DFT results

crystal & space group & system & functional & remark & result \\
\hline
AgAuAl2O4 & P-6m2 & - & r2SCAN+SOC & The undoped crystal's own electrons and holes change the coefficient by 10 μV/K or more up to 10¹⁸ per cm³ at 600 K and up to 10¹⁹ at 900 K, and the second set's often at heavier doping and lower temperature too. Those values hang on the gap, and on giving electrons and holes the same relaxation time. r2SCAN usually makes a gap too narrow. HSE06 gives these bands a gap of 1.36 eV & relaxation-time-normalized electrical conductivity of the undoped crystal parallel to the a axis at 600 K 0.020 ×10¹⁸ per Ω m s; relaxation-time-normalized electrical conductivity of the undoped crystal parallel to the a axis at 900 K 0.26 ×10¹⁸ per Ω m s; intrinsic σ/τ along c at 600 K 0.026 ×10¹⁸ per Ω m s; intrinsic σ/τ along c at 900 K 0.37 ×10¹⁸ per Ω m s \\
ScFeBC & P4/nmm & - & r2SCAN & - & B$_0$ 165 GPa \\
CuMg$_{14}$NiO$_{16}$ & Pmmm & - & r2SCAN+U & - & Bader partial charge averaged over Cu sites 1.16 e; Bader partial charge averaged over Mg sites 1.74 e; Bader partial charge averaged over Ni sites 1.24 e; Bader partial charge averaged over O sites -1.68 e \\
TiPt$_4$In & Cmcm & - & r2SCAN & - & titanium electric field gradient (V$_{zz}$) -1.67 ×10²¹ V/m²; η$_Q$(Ti) 0.87; absolute value of eQV_zz/h at the titanium nucleus 9.96 MHz; highest Ti NQR frequency 1.96 MHz; indium electric field gradient (V$_{zz}$) -16.1 ×10²¹ V/m²; η$_Q$(In) 0.14 \\
C$_{21}$H$_{21}$ClSn & R3 & - & r2SCAN+rVV10 & - & effective mass of electrons 4.20 m_e \\
BaAuIn2Ga & Imm2 & - & r2SCAN & - & shear modulus μ 23.4 GPa; Young's modulus E 61.3 GPa; Poisson's ratio (μ) 0.31; crystal density 7.99 g/cc; bulk modulus (K) 53.6 GPa; A^U 0.43 \\
Cu2Ni2AsP & P4mm & - & PET-OMat-S (machine-learned potential) & - & B$_0$ 134 GPa \\
U$_3$Ni$_4$Si$_4$ & Immm & (011) facet, top layer a half-occupied layer of U, then Ni and Si & r2SCAN & - & E$_{vac}$ − E$_F$ 3.38 eV \\
Mg$_5$Ag$_4$Al$_4$ & I4/m & - & r2SCAN & - & unscreened Drude plasma frequency ħω_p 5.79 eV; lowest principal unscreened plasma frequency 5.29 eV; lowest plasmon energy 11.32 eV; negative of the ratio of the real to the imaginary part of the permittivity at 633 nm 0.95; α$_s$ (opaque sample) 19 %; VLT (10 nm film) 16 % \\
Cu$_3$MgFe$_4$O$_{12}$ & Im$\bar{3}$ & - & r2SCAN+U & - & total magnetic moment per atom 0.00 μ_B/atom \\
Y4Zn3Ga & Pmm2 & - & r2SCAN & - & volume per atom 23.5 Å³ per atom \\
Sc0.208Lu1.792O3 & Ia-3 & random alloy & HSE06 & - & calculated band gap with SOC 5.24 eV \\
ordered Mo$_{0.25}$W$_{0.75}$O$_2$ & Pm$\bar{3}$m & - & PBEsol & - & B$_0$ 307 GPa \\
ZrTi$_3$N & Pm$\bar{3}$m & - & r2SCAN & - & zirconium electric field gradient (V$_{zz}$) 0.00 ×10²¹ V/m²; titanium electric field gradient (V$_{zz}$) -7.17 ×10²¹ V/m²; η$_Q$(Ti) 0.00; absolute value of eQV_zz/h at the titanium nucleus 42.8 MHz; highest Ti NQR frequency 9.17 MHz; nitrogen electric field gradient (V$_{zz}$) 0.00 ×10²¹ V/m² \\
Si$_{0.25}$Ge$_{0.6875}$Sn$_{0.0625}$/SiGe (Ge fraction 0.09375) interface, strained to Si$_{0.5}$Ge$_{0.5}$ (001) & - & - & HSE06+SOC & - & CBO (second layer − the first layer) -0.459 eV; VBO (first layer − the second layer) 0.648 eV; calculated band gap of the first layer 0.631 eV; calculated band gap of the second layer 0.819 eV \\
SrRuB & P4/nmm & - & r2SCAN & - & plasma frequency along the a axis 4.2 eV; ħω_p,c 1.5 eV \\
Bi$_2$Ge$_2$S$_5$ & P$\bar{3}$m1 & - & r2SCAN+rVV10 and r2SCAN & - & Tr(ε$_∞$)/3 16.60 \\
Hf$_5$Sn$_2$C$_3$ & R$\bar{3}$m & - & r2SCAN & - & formation enthalpy -0.90 eV/atom \\
NiTi2O2(PO4)2 & P21/c & at 600 K & r2SCAN+U & - & third-order force as a percentage of the second-order force for classical thermal displacements 19; 4ph percentage of the scattering rate of heat-carrying modes 16; off-diagonal contribution to lattice thermal conductivity in percent 26 \\
rubidium bromate & R3m & - & r2SCAN & - & volume per atom 18.0 Å³ per atom \\
CaNi$_2$Pt & R$\bar{3}$m & - & r2SCAN & - & Ni local moment 0.54 μB \\
GeWO$_4$ & C2/m & - & r2SCAN & - & volume per atom 10.2 Å³ per atom \\
Ni$_8$Zn$_2$Sn & C2/m & - & r2SCAN & - & B$_0$ 184 GPa \\
Rh(SO$_4$)F & P$\bar{1}$ & electron transport & HSE06+SOC & - & Seebeck coefficient at 600 K and a carrier concentration of 1e+18 cm⁻³ -790 μV/K; Seebeck coefficient at 600 K and a carrier concentration of 1e+19 cm⁻³ -592 μV/K; Seebeck coefficient at 600 K and a carrier concentration of 1e+20 cm⁻³ -394 μV/K; Seebeck coefficient at 600 K and a carrier concentration of 1e+21 cm⁻³ -198 μV/K \\
interface between Zr$_2$Si and Si(001), with S segregated at the interface & - & - & r2SCAN & - & interfacial energy 0.41 J/m^2 \\
ZnSn0.25Ge0.75As2 & I-42d & random alloy & HSE06 & - & calculated band gap with SOC 0.90 eV; calculated E$_g$ bowing factor 0.28 eV \\
oxygen & C2/m & under 6 GPa & r2SCAN+D3(BJ) & - & effective mass of electrons 1.17 m_e \\
Rb$_3$LaBi$_2$Te$_6$ & C2/m & - & r2SCAN+rVV10 & - & calculated smallest direct gap including spin–orbit coupling (SOC) 1.54 eV \\
IrCu2Zn8 & Immm & - & r2SCAN & - & copper electric field gradient (V$_{zz}$) -1.57 ×10²¹ V/m²; η$_Q$(Cu) 0.30; absolute value of eQV_zz/h at the copper nucleus 8.35 MHz; highest Cu NQR frequency 4.24 MHz \\
Ba2MgAgAl4 & C2/m & -1.6% uniaxial strain along [010] & HSE06 & - & calculated E$_{gap}$ 0.00 eV \\
Ag$_4$SbTe$_4$ & C2/m & - & r2SCAN+rVV10 & - & ⟨ε$_2$^inter⟩ (800–2500 nm) 14 \\
RbKCoBr$_4$ & P2$_1$/m & - & r2SCAN+U+rVV10 & - & maximum sphere-projected spin moment 2.59 μB \\